Simulation summary

According to r2SCAN, Ag1 O4 Se1 (space group No. 15) has a G of 12.7 GPa, an E of 31.7 GPa, a Poisson's ratio of 0.24, a ρ of 4.48 g cm⁻³, a bulk modulus B of 16.5 GPa and a universal anisotropic index of 6.1.
At the r2SCAN+rVV10 level, C<sub>11</sub>H<sub>17</sub>NO<sub>3</sub> (space group P1, triclinic) shows an energy separation between the two highest valence bands of 0.23 eV.
According to Boltzmann equation in r2SCAN, Ag<sub>2</sub>Pd<sub>14</sub>Te<sub>9</sub> (space group I4/m, tetragonal) (remark: without scattering by electrons; metallic, and in good metals electrons carry most of the heat; the lattice part leaves out scattering by electrons, so may be too high) has a max/min LTC anisotropy at 300 K (DFT-r2SCAN + BTE) of 1.08, a r2SCAN BTE phonon thermal conductivity κ<sub>ph</sub> in the direction of poorest heat conduction at 300 K of 0.77 W/mK and a directionally averaged lattice contribution to the thermal conductivity at 300 K (DFT, r2SCAN) of 0.806 W/mK.
According to MS-PBEl, TiPdGe (space group P-62m, hexagonal) has a calculated band gap E<sub>g</sub> of 0.00 eV.
According to r2SCAN, NiAgSn<sub>6</sub> (space group R-3, rhombohedral) has a lightness in the CIE L*a*b* color space of 91, an a* coordinate in CIELAB color space of 0.00, a b* value of 1 and a C*<sub>ab</sub> of 1.
According to r2SCAN+rVV10, PuCBr (space group C2/m, monoclinic) has a magnitude of the spin contribution to the plutonium magnetic moment in the presence of SOC of 3.99 Bohr magnetons.
According to HISS, Sc<sub>2</sub>NbZn (space group P4/mmm, tetragonal) has a density of electronic states g(E) within roughly 0.2 eV on either side of the Fermi level of 0.526 states/eV per atom and an avg. Fermi velocity v<sub>F</sub> of 4.356 10⁵ m/s.
At the vdW-DF2 level, YAu<sub>4</sub>Ag<sub>2</sub> (space group I4/mmm, tetragonal) (+2% isotropic strain within the (001) plane) shows a calculated band gap E<sub>g</sub> of 0.00 eV.
According to r2SCAN+rVV10, KCuZrCl<sub>6</sub> (space group P-31c, trigonal) has a K 3p electron count per atom (filled states) of 6.0, a K 3p-band center vs. VBM (occupied states) of -13.75 eV, a Cu 3d electron count per atom (filled states) of 9.9, a Cu 3d-band center vs. VBM (occupied states) of -0.48 eV, a Zr 4d electron count per atom (filled states) of 2.4 and a Cl 3p electron count per atom (filled states) of 5.5.
At the r2SCAN level, ZnBeTe2 (space group Pmn21) shows a r2SCAN band gap without spin-orbit coupling of 2.15 eV.
At the PBEsol level, Ag<sub>2</sub>CdZrS<sub>4</sub> (space group I-42m, tetragonal) (-1.5% isotropic strain within the (100) plane) shows a strain energy of 0.976 meV/atom and a ⟨σ<sub>∥</sub>⟩ (tension positive) of -0.418 GPa.
According to HSE06, SbI<sub>3</sub>Cl<sub>8</sub> (space group P-1, triclinic) has a calculated band gap E<sub>g</sub> of 2.17 eV.